HfZr$_4$C$_5$ in I4/mmm
functional: DFT-r2SCAN
plasma energy ħω_p (r2SCAN): 3.16 eV
line resistivity at 8 nm linewidth and 300 K (square cross-section, r2SCAN): 44.7 uOhm cm
ρ$_{ph}$(77 K) from Ziman's formula with r2SCAN: 1.04 uOhm cm
Drude relaxation time at 300 K (r2SCAN): 26.3 fs
temperature coefficient of the phonon-limited resistivity at 300 K: 0.505 % per K
resistivity anisotropy ρ$_{max}$/ρ$_{min}$ (r2SCAN): 1.04

LaPd$_2$Al$_9$ in I4$_1$/amd
functional: DFT-r2SCAN
Al 3p PDOS per atom integrated over occupied states: 2.1
normalized first moment of the occupied Al 3p projected density of states about E$_F$: -4.24 eV

Ag$_2$CdGeTe$_4$ in I$\bar{4}$, 300 K
functional: r²SCAN+rVV10
a-axis lattice thermal conductivity of a single 100 nm grain: 0.62 W/mK
intragranular κ$_{lat}$ along the b axis (grain size 100 nm): 0.62 W/mK
c-axis lattice thermal conductivity of a single 100 nm grain: 0.56 W/mK

K$_2$PuTa$_2$O$_7$ in I4/mmm
functional: DFT-r2SCAN
magnitude of the spin contribution to the plutonium magnetic moment in the presence of SOC: 4.84 μ_B

Tl$_3$CuTe$_2$Se$_6$ in C2/m
functional: r²SCAN+rVV10
reflectance trough wavelength: 560 nm
reflectance at the dip: 58 %

Nb$_3$Fe in Pm$\bar{3}$n
functional: DFT-r2SCAN
L*: 86
CIE a*: 1
CIELAB yellow-blue coordinate b*: 4
C* (CIELAB color): 4

Cs2CuCdGaS4 in Ima2
functional: DFT-r2SCAN
ΔE$_f$: -1.02 eV atom⁻¹

Y$_5$Ni$_3$ in P6$_3$/mcm
functional: DFT-r2SCAN
number of interstitial electrons per formula unit: 0.21

SrPdGe$_3$ in I4mm
functional: DFT-r2SCAN
T$_c$ using a Morel–Anderson pseudopotential μ* of 0.10: 1.8 K
T$_c$ using a Morel–Anderson pseudopotential μ* of 0.16: 0.54 K

Y2RuPd in P4/mmm
functional: DFT-r2SCAN
shear modulus G: 45.3 GPa
modulus of elasticity: 119 GPa
Poisson's ratio: 0.31
calculated density: 7.83 g/cm³
bulk modulus (K): 107 GPa
universal anisotropy: 0.33

Al$_{0.746}$Rh$_{0.254}$ in Fm$\bar{3}$m, disordered solid solution
functional: DFT-r2SCAN
mean separation between nearest-neighbor aluminum atoms: 2.81 Å
average Al–Rh bond length: 2.66 Å
mean separation between nearest-neighbor rhodium atoms: 2.95 Å

AgCdAsTe$_3$ in Cc
functional: r²SCAN+rVV10
ΔE$_f$: -0.17 eV atom⁻¹

C$_{14}$H$_{13}$N$_2$O$_6$V in P$\bar{1}$
functional: r²SCAN+rVV10
m$_e$* (25° from [101]): 22 m_e
m$_e$* (11° from [10$\bar{1}$]): 29 m_e

La2C2Te in C2/c
functional: DFT-r2SCAN
incompressibility: 67 GPa

Ba$_2$ZnSbP in P2$_1$/m, electrons as charge carriers
functional: HSE06 + spin-orbit coupling
max. power factor/τ (T = 300 K): 17 ×10¹⁰ W/(m K² s)
max. power factor/τ (T = 600 K): 36 ×10¹⁰ W/(m K² s)
max. power factor/τ (T = 900 K): 50 ×10¹⁰ W/(m K² s)

UAs2 in P4/nmm, (100) surface, 7.8 Å film
functional: DFT (LDA)
net spin moment: 0.33 μB per atom